Mg₃(BO₃)(OH)₃ (P6₃/m); r2SCAN + spin-orbit coupling; r2SCAN gap with the coupling: 4.10 eV
Li2(OH)Cl (P4mm); r2SCAN + spin-orbit coupling; r2SCAN gap with the coupling: 6.10 eV
CaAgSF (P4/nmm); r2SCAN + spin-orbit coupling; r2SCAN gap with the coupling: 1.70 eV
Ti3TeO8 (P1); r2SCAN + spin-orbit coupling; r2SCAN gap with the coupling: 3.68 eV
SrZr(PO₄)₂ (P3̄m1); r2SCAN + spin-orbit coupling; r2SCAN gap with the coupling: 4.30 eV
C₁₆H₂₄N₆O₆S₂ (P1̄); r2SCAN + spin-orbit coupling; r2SCAN gap with the coupling: 4.25 eV
C₁₆H₁₈Cl₂N₂Pd (P1̄); r2SCAN + spin-orbit coupling; r2SCAN gap with the coupling: 2.31 eV
C₂₂H₂₈Cl₆O₂Sn₂ (P1̄); r2SCAN + spin-orbit coupling; r2SCAN gap with the coupling: 2.98 eV